DFT results

* Y2Cu4InGe3 (space group P-4m2, No. 115): r²SCAN mean Bader charge (Y) 1.73 e, mean Bader charge (Cu) -0.38 e, mean Bader charge (In) 0.11 e, mean Bader charge (Ge) -0.68 e
* α-P3N5 (space group C2/c), holes: r2SCAN+SOC Seebeck coefficient at 900 K (doping 1e+18 per cm³) 672 μV/K, Seebeck coefficient at 900 K (doping 1e+19 per cm³) 474 μV/K, Seebeck coefficient at 900 K (doping 1e+20 per cm³) 283 μV/K
* Sc5AsSe4 (space group Immm): r²SCAN shear modulus 48.8 GPa, Young's modulus 124 GPa, Poisson ratio 0.27, density 5.01 g/cm³, hydrostatic bulk modulus 88.1 GPa, universal anisotropy index 1.3
* HfTiTe4 (space group Imm2, No. 44): PET-OMat-S (machine-learned potential) volume 30.6 Å³/atom
* C9H9NNaO7PS (space group P-1): r2SCAN+rVV10 hole density of states mass 5.0 m_e, effective density of valence states at 300 K 2.8e+20 per cm³, distance to the next valence band 0.28 eV
* SrCu3Zr4O12 (space group Im-3, No. 204): r²SCAN (remark: without LO-TO splitting) highest zone-center phonon frequency 703 cm-1
* NbMoAl6 (space group P4/mmm, No. 123): r²SCAN formation energy -0.40 eV/atom
* BaIrInGe (space group P4/nmm, No. 129): r²SCAN colour CIELAB (L*) 76, colour CIELAB (a*) -1, colour CIELAB (b*) 15, colour CIELAB (C*) 15
* VZn (space group P4/mmm, No. 123): r²SCAN mean Bader basin volume (V) 12.3 Å³, mean Bader basin volume (Zn) 15.3 Å³
* AgPdPt2O6 (space group Cmmm): r²SCAN net magnetic moment 0.08 μB/atom
* Rb2Y2PaTe6 (space group C2/m, No. 12): r2SCAN+rVV10 field gradient Vzz (Rb) -3.03 ×10²¹ V/m², field gradient's asymmetry (Rb) 0.02, quadrupole coupling size (Rb) 9.77 MHz, highest NQR line (Rb) 4.89 MHz, field gradient Vzz (Y) 0.129 ×10²¹ V/m², field gradient's asymmetry (Y) 0.87
* Ga2Si2O7 (space group P21/c, No. 14): HSE (remark: without LO-TO splitting) highest zone-center phonon frequency 1198 cm-1
* Cs4Sn2Br3Cl9 (space group P4mm, No. 99), gap: G0W0: G₀W₀@r2SCAN computed least direct gap by G0W0, before the exciton 4.94 eV
* Ta2PdAl3 (space group P63/mmc, No. 194): r²SCAN (remark: metallic, and in good metals electrons carry most of the heat) bulk over shear modulus 1.56, longitudinal sound speed 5.83 km/s, transverse sound speed 3.43 km/s, mean sound speed 3.80 km/s, Debye temperature 455 K, minimum lattice thermal conductivity 1.1 W/(m K)
* MnIrPt6 (space group I4/mmm, No. 139), -1.2% (001) biaxial strain: PET-OMat-S (machine-learned potential) energy relative to the unstrained cell 3.027 meV/atom, mean in-plane stress, positive in tension -2.732 GPa
* C17H10AgF5N4O2 (space group P-1), C vacancy, site 2i at 0.12 0.54 0.41, in equilibrium with the phases into which the crystal would decompose: r2SCAN+rVV10 with HSE06 band edges formation energy with Fermi level in mid gap 0.79 eV
* AgBC4PN3 (space group R3m), +1.2% uniaxial strain along [11-20]: r²SCAN (remark: doubtful) hole mass (harmonic mean over directions) 2.208 m_e
* ZrTiCr2Ge2 (space group P-62m, No. 189), double counting: fixed, bands: pbesol, kelvin: 600: PBEsol+DMFT at 600 K with a fixed double counting magnetic ions' share of the states at the poorer edge of the gap by DMFT, taken as 0 if there is no gap or a wide band sets it 0.00 %
* FePdPt2O6 (space group Cmmm): r2SCAN+U electrons per atom (filled shells, Fe 3d) 6.1, band centre from the valence band top (filled shells, Fe 3d) -3.47 eV, electrons per atom (filled shells, Pd 4d) 8.5, band centre from the valence band top (filled shells, Pd 4d) -2.63 eV, electrons per atom (filled shells, Pt 5d) 7.7, band centre from the valence band top (filled shells, Pt 5d) -4.32 eV
* Na3MoO4Cl (space group P4/nmm, No. 129), using the r²SCAN-relaxed structure: DD-RSH-CAM with spin-orbit coupling computed band gap 8.47 eV
* MnVF5 (space group C2/c, No. 15): r2SCAN+U energy above hull 6 meV/atom, density 3.59 g/cm³
* CaPt(BO3)2 (space group R-3, No. 148): r²SCAN volume 10.6 Å³/atom
* ScPd6Pb (space group P4/mmm, No. 123): r²SCAN states at Fermi level with spin-orbit coupling 0.32 per eV per atom
* Sc8C3ON3 (space group R-3m, No. 166): r²SCAN (remark: metallic, and in good metals electrons carry most of the heat) bulk over shear modulus 1.49, longitudinal sound speed 9.07 km/s, transverse sound speed 5.39 km/s, mean sound speed 5.97 km/s, Debye temperature 762 K, minimum lattice thermal conductivity 2.0 W/(m K)
* Rb2TcBrCl5 (space group I4mm, No. 107): HSE computed least direct gap 3.15 eV
* Mg2Rh6N (space group Fm-3m): r²SCAN colour CIELAB (L*) 82, colour CIELAB (a*) 4, colour CIELAB (b*) 9, colour CIELAB (C*) 10
* quartz-type GeO2: revPBE+D3 formation energy -1.54 eV/atom; vs experiment: formation enthalpy = -551 kJ/mol (hexagonal, 298 K)
* Ge5H10N2Te2 (space group C2/c), at 6 GPa: rVV10 hole mass (harmonic mean over directions) 0.892 m_e
* Nb2Pt (space group P4/nmm): SevenNet-l3i5 (machine-learned potential) lowest optical phonon at the zone centre (negative if imaginary) 63.96 cm⁻¹
* Ge2SiO6 (space group C2/c, No. 15), F on the O site (FO), at (0.1, 0.17, 0.16), Wyckoff 8f: r2SCAN with HSE06 band edges zero phonon line (hole capture at charge 0) 3.60 eV, relaxation energy (hole capture at charge 0) 2.08 eV, mean phonon energy (hole capture at charge 0) 45 meV, classical barrier to nonradiative capture (hole capture at charge 0) 0.28 eV, emission peak if radiative (hole capture at charge 0) 1.52 eV, emission width at 300 K (hole capture at charge 0) 0.86 eV
* Ga2Al2Sb3As (space group C2, No. 5): r2SCANh (remark: without LO-TO splitting) highest zone-center phonon frequency 339 cm-1
* Sc3NiPd (space group P21/m, No. 11): r²SCAN reflectance (450 nm) 39 %, reflectance (550 nm) 48 %, reflectance (633 nm) 52 %, reflectance (650 nm) 53 %